When a film of hexagonal CdS(11-20) on orthorhombic Ag2SiO3(001) is calculated with r²SCAN+rVV10 with HSE06 band edges, the valence band lineup (CdS measured from Ag2SiO3) is 0.13 eV and the conduction band lineup (CdS measured from Ag2SiO3) is 0.30 eV.

When P4/nmm Bi2OS2(001) on I4mm BaSrTi2O6(110) [perovskite (100)] is calculated with r²SCAN+rVV10 with HSE06 band edges, the valence band lineup (Bi2OS2 measured from BaSrTi2O6) is 1.78 eV.

When a film of tetragonal BaO2(001) on cubic BaSnO3(100) is calculated with r²SCAN+rVV10 with HSE06 band edges, the valence band lineup (BaO2 measured from BaSnO3) is 0.694 eV and the conduction band lineup (BaO2 measured from BaSnO3) is 1.97 eV.

We ran r²SCAN+rVV10 with HSE06 band edges on a film of tetragonal Sr2ZnN2(001) on trigonal HfSe2(0001) and found that its valence band lineup (Sr2ZnN2 measured from HfSe2) is 0.35 eV and its conduction band lineup (Sr2ZnN2 measured from HfSe2) is 0.97 eV.